First-principles data

At the r2SCAN+U level, Ni2P5O16 [P2/c, No. 13] shows an elastic constant (C44) of 30.2 GPa and an elastic constant (C35) of -15.4 GPa.

According to r2SCAN, Sr8In2Ge [C2/m] has an elastic constant (C44) of 19.3 GPa, an elastic constant (C55) of 9.6 GPa, an elastic constant (C66) of 18.7 GPa, an elastic constant (C15) of -6.1 GPa, an elastic constant (C25) of 1.2 GPa and an elastic constant (C35) of -1.3 GPa.

According to r2SCAN+rVV10, SnBrCl [Pnma, No. 62] has an elastic constant (C11) of 24.4 GPa, an elastic constant (C12) of 12.6 GPa, an elastic constant (C13) of 9.6 GPa, an elastic constant (C22) of 41.7 GPa, an elastic constant (C23) of 14.5 GPa and an elastic constant (C33) of 26.6 GPa.

According to r2SCAN+rVV10, Sr2CaAl2Sb4 [C2/m, No. 12] has an elastic constant (C46) of -1.8 GPa.

According to r2SCAN+U, Mn3Cr(PO4)6 [R3, No. 146] has an elastic constant (C11) of 158 GPa, an elastic constant (C12) of 24.6 GPa, an elastic constant (C13) of 49.9 GPa, an elastic constant (C33) of 113 GPa, an elastic constant (C44) of 57.1 GPa and an elastic constant (C14) of -5.6 GPa.

According to r2SCAN, RhGeTe [P2_1/c, No. 14] has an elastic constant (C11) of 211 GPa, an elastic constant (C12) of 64.6 GPa, an elastic constant (C13) of 66.3 GPa, an elastic constant (C22) of 265 GPa, an elastic constant (C23) of 62.0 GPa and an elastic constant (C33) of 206 GPa.

At the r2SCAN+rVV10 level, C15H16AgN3O3S [P-1, No. 2] shows an elastic constant (C45) of 0.3 GPa, an elastic constant (C46) of 1.0 GPa and an elastic constant (C56) of -0.8 GPa.

According to r2SCAN+U, MgV4O4(PO4)4 [P-1] has an elastic constant (C24) of -23.8 GPa, an elastic constant (C25) of 8.4 GPa, an elastic constant (C26) of -8.9 GPa, an elastic constant (C34) of -12.7 GPa, an elastic constant (C35) of 21.8 GPa and an elastic constant (C36) of -11.6 GPa.

At the r2SCAN+U level, Mn3O5F [C2/m, No. 12] shows an elastic constant (C11) of 361 GPa, an elastic constant (C12) of 90.8 GPa, an elastic constant (C13) of 161 GPa, an elastic constant (C22) of 437 GPa, an elastic constant (C23) of 88.7 GPa and an elastic constant (C33) of 385 GPa.

According to r2SCAN, HfNbSi [P4/nmm, No. 129] has an elastic constant (C11) of 203 GPa, an elastic constant (C12) of 200 GPa, an elastic constant (C13) of 82.5 GPa, an elastic constant (C33) of 358 GPa, an elastic constant (C44) of 98.5 GPa and an elastic constant (C66) of 155 GPa.

At the r2SCAN level, Mg2Pt4B [Cmmm, No. 65] (remark: elastically unstable) shows an elastic constant (C11) of 314 GPa, an elastic constant (C12) of 160 GPa, an elastic constant (C13) of 76.0 GPa, an elastic constant (C22) of 237 GPa, an elastic constant (C23) of 126 GPa and an elastic constant (C33) of 292 GPa.

At the r2SCAN level, CaZnSiO4 [Cmcm, No. 63] shows an elastic constant (C44) of 22.4 GPa, an elastic constant (C55) of 52.2 GPa and an elastic constant (C66) of 29.0 GPa.

At the r2SCAN level, Sr2PdSn2O8 [C2/m, No. 12] shows an elastic constant (C46) of -5.1 GPa.

According to r2SCAN+U, MnFe3(PO4)4 [Pm] has an elastic constant (C46) of 5.2 GPa.

According to r2SCAN+U, Li2BaMnV2O8 [P-3, No. 147] has an elastic constant (C11) of 147 GPa, an elastic constant (C12) of 61.6 GPa, an elastic constant (C13) of 50.7 GPa, an elastic constant (C33) of 137 GPa, an elastic constant (C44) of 44.4 GPa and an elastic constant (C14) of -3.4 GPa.

According to r2SCAN, Ti2Pt3Cu3 [R32, No. 155] has an elastic constant (C11) of 251 GPa, an elastic constant (C12) of 123 GPa, an elastic constant (C13) of 147 GPa, an elastic constant (C33) of 306 GPa, an elastic constant (C44) of 57.1 GPa and an elastic constant (C14) of 15.3 GPa.

At the r2SCAN level, NbAs2 [C2/m, No. 12] shows an elastic constant (C11) of 325 GPa, an elastic constant (C12) of 59.1 GPa, an elastic constant (C13) of 69.1 GPa, an elastic constant (C22) of 228 GPa, an elastic constant (C23) of 77.4 GPa and an elastic constant (C33) of 257 GPa.

At the r2SCAN+rVV10 level, C14H8Mn2MoN12 [P-1, No. 2] shows an elastic constant (C24) of 3.8 GPa, an elastic constant (C25) of 1.0 GPa, an elastic constant (C26) of 1.7 GPa, an elastic constant (C34) of -4.9 GPa, an elastic constant (C35) of -7.0 GPa and an elastic constant (C36) of 3.9 GPa.

At the r2SCAN+rVV10 level, SrZrSe3 [Pnma, No. 62] shows an elastic constant (C11) of 64.7 GPa, an elastic constant (C12) of 34.7 GPa, an elastic constant (C13) of 42.1 GPa, an elastic constant (C22) of 111 GPa, an elastic constant (C23) of 29.3 GPa and an elastic constant (C33) of 91.5 GPa.

At the r2SCAN level, Y2Cu4AlSi3 [P-4m2, No. 115] shows an elastic constant (C11) of 216 GPa, an elastic constant (C12) of 44.3 GPa, an elastic constant (C13) of 98.0 GPa, an elastic constant (C33) of 173 GPa, an elastic constant (C44) of 83.1 GPa and an elastic constant (C66) of 72.4 GPa.

According to r2SCAN, Y6SiP2S3 [C2/m, No. 12] has an elastic constant (C46) of -9.1 GPa.

According to r2SCAN, Zn3TeO6 [R3] has an elastic constant (C15) of -6.0 GPa.

At the r2SCAN level, Sc2CoAl4Si2 [I4/mmm, No. 139] shows an elastic constant (C11) of 221 GPa, an elastic constant (C12) of 48.9 GPa, an elastic constant (C13) of 52.2 GPa, an elastic constant (C33) of 237 GPa, an elastic constant (C44) of 62.3 GPa and an elastic constant (C66) of 70.1 GPa.

At the r2SCAN level, Pd9InSn2 [P4/mmm, No. 123] shows an elastic constant (C11) of 199 GPa, an elastic constant (C12) of 149 GPa, an elastic constant (C13) of 146 GPa, an elastic constant (C33) of 199 GPa, an elastic constant (C44) of 71.8 GPa and an elastic constant (C66) of 72.2 GPa.

According to r2SCAN, Ti5Pd4Cu [Pmmm, No. 47] has an elastic constant (C44) of 82.0 GPa, an elastic constant (C55) of 29.9 GPa and an elastic constant (C66) of 83.5 GPa.

At the r2SCAN+rVV10 level, CrGeSe3 [R-3, No. 148] shows an elastic constant (C11) of 131 GPa, an elastic constant (C12) of 31.9 GPa, an elastic constant (C13) of 13.2 GPa, an elastic constant (C33) of 35.0 GPa, an elastic constant (C44) of 9.5 GPa and an elastic constant (C14) of -0.2 GPa.

At the r2SCAN+rVV10 level, YIn3Se6 [P2_1/m, No. 11] shows an elastic constant (C46) of 2.6 GPa.

According to r2SCAN, BiSc2WO8 [Cmmm] has an elastic constant (C11) of 400 GPa, an elastic constant (C12) of 21.4 GPa, an elastic constant (C13) of 137 GPa, an elastic constant (C22) of 313 GPa, an elastic constant (C23) of 113 GPa and an elastic constant (C33) of 349 GPa.

According to r2SCAN, SrGa2Al [Pnma, No. 62] has an elastic constant (C11) of 110 GPa, an elastic constant (C12) of 29.2 GPa, an elastic constant (C13) of 25.3 GPa, an elastic constant (C22) of 113 GPa, an elastic constant (C23) of 18.5 GPa and an elastic constant (C33) of 136 GPa.

According to r2SCAN+rVV10, MgMn2Te4 [Fd-3m, No. 227] has an elastic constant (C11) of 53.2 GPa, an elastic constant (C12) of 44.7 GPa and an elastic constant (C44) of 17.8 GPa.

According to r2SCAN, BaTeO4 [I4_1/a, No. 88] has an elastic constant (C16) of -12.7 GPa.

According to r2SCAN+U, Sr2CrTiO6 [C2/m, No. 12] has an elastic constant (C44) of 104 GPa, an elastic constant (C55) of 108 GPa, an elastic constant (C66) of 116 GPa, an elastic constant (C15) of -19.7 GPa, an elastic constant (C25) of 7.6 GPa and an elastic constant (C35) of -1.9 GPa.